crystal & space group & case & functional & energy of formation [eV per atom] \\
\hline
intermetallic ThNiSn & No. 62 & without spin polarization & DFT (r2SCAN) & -0.59 \\
Rb2Pd3Se4 & Fddd & - & r²SCAN+rVV10 & -0.81 \\